Simulation summary

When Br1 F4 K1 in I4/mcm, No. 140 is calculated with DFT-r2SCAN, the phonon cutoff frequency is 581 cm^-1, the highest zone-center longitudinal optical phonon frequency is 581 cm^-1, the centroid of the phonon DOS is 217 cm^-1, the equivalent Debye temperature for the first phonon frequency moment is 417 K, the largest gap in the phonon spectrum is 84 cm^-1 and the vibrational energy at 0 K is 40.4 meV/atom.